Crystal; Space group; Case; Functional; Remark; Result; lab value
MgFeF₅; P2₁/c; -; r2SCAN+U; -; "Mg-projected ⟨ωph⟩ 318 cm^-1; Fe-projected ⟨ωph⟩ 285 cm^-1; F-projected ⟨ωph⟩ 299 cm^-1"; -
C₉H₁₀ClF₂NPd; P1̄; -; r2SCAN+rVV10; -; "me* (DOS) 11 mₑ; CB effective density of states at 300 K 9.4e+20 cm⁻³; energy separation to the next conduction band 0.00 eV; effective hole mass 20 mₑ; hole density-of-states effective mass 15 mₑ; effective valence band density of states (300 K) 1.4e+21 cm⁻³"; -
Li₈TaNb₇O₂₄; R3; magnesium-for-lithium substitution, Wyckoff site 9b, x = 0.17, y = 0.83, z = 0.33, growth conditions minimizing the defect formation energy; r2SCAN with HSE06 band edges; further charges may be stable; defect formation energy at mid-gap -1.41 eV; -
Ta₄W₃Mo₄; C2/m; -; r²SCAN; -; "interband part of Im ε(ω) at a photon energy of 0.5 eV 76; interband part of Im ε(ω) at a photon energy of 0.75 eV 56; interband part of Im ε(ω) at a photon energy of 1 eV 45; interband part of Im ε(ω) at a photon energy of 1.25 eV 38; interband part of Im ε(ω) at a photon energy of 1.5 eV 32; interband part of Im ε(ω) at a photon energy of 2 eV 24"; -
glassy 54.4SiO₂–18.3Al₂O₃–27.2MgO (mol%); -; -; r²SCAN; a learned potential made the glass; low-frequency dielectric constant 6.335; -
D019 MoIr₃; -; zinc-for-iridium substitution, 1 out of 18; SOGGA; doubtful: it includes the strain energy of another functional's geometry; substitutional energy 0.85 eV; -
defect chalcopyrite HgIn₂Te₄; I4̄; -; r2SCAN+rVV10; -; "theoretical density 6.35 g/cm^3; energy relative to competing phases -16 meV per atom; E_coh 2.67 eV atom⁻¹"; density = 6.3 g/cm³ (defect chalcopyrite, structure assignment marked uncertain)
BaLaMgRuO₆; Cm; -; r²SCAN; -; "maximum atomic magnetic moment μ_max 1.52 Bohr magnetons; magnetization 0.00 T; energy by which FM order is favored over the best competing order -31 meV per magnetic atom"; -